Computed values

Formula; Space group; Theory; Remark; Result
Gd3Al2P4; No. 15; PBE+U; another spin order may be lower; net moment 22.3 μB/formula unit
WMnPt4; P4/mmm; DFT (r2SCAN); -; total spin moment 0.00 μB per formula unit
KLiTe; No. 194; DFT (r2SCAN); -; net moment 0.00 μB/formula unit
Nb3Mo; No. 225; DFT (r2SCAN); -; magnetic moment 0.00 μB per formula unit
manganese antimony nitride; No. 221; DFT (PBE); -; total magnetic moment 2.69 μB per formula unit
B2 MnNi; Pm-3m; hybrid DFT (HSE06); -; magnetic moment 0.19 μB/formula unit
Lu7Bi8RhO32; No. 5; B3LYP; -; net moment 0.00 μB/formula unit
TiReOsSb; No. 129; r²SCAN+rVV10; -; total magnetic moment 0.00 μB per formula unit
Ni2ReSn; No. 225; DFT (r2SCAN); another spin order may be lower; total magnetic moment 1.97 μB per formula unit
Ti2Ag3; No. 63; SCAN+rVV10; another spin order may be lower; total spin moment 2.23 μB/formula unit
DyCrO3; Pnma; r²SCAN+U; 4f moments left out; total magnetic moment 0.00 μB per formula unit
NaCrPaS4; No. 74; DFT (r2SCAN); -; net magnetic moment 4.00 μB/formula unit
LiAgZnF6; No. 102; DFT (r2SCAN); -; net moment per formula unit 0.00 μB
MnAu2In; No. 47; DFT (PBEsol); -; net moment per formula unit 0.00 μB
La3PtTeI2; No. 160; optB86b-vdW; -; total spin moment per formula unit 0.00 μB
Li11Ni4Te3O19; No. 1; r²SCAN+U; the magnetic order is undecided; magnetic moment 0.00 μB per formula unit